## CdSeO3 in P21/c
DFT (r2SCAN) results
valence-band separation Ev1 − Ev2: 0.00 eV

## Mo1 Nb1 Se4 in R3m, neutral native Nb interstitial, supercell of 24 atoms
v2-sregTM results
remark: doubtful: the average over energy may be far from the value at the Fermi level itself, and can even change the other way
DOS within ~0.4 eV of EF: 0.434 states/eV per atom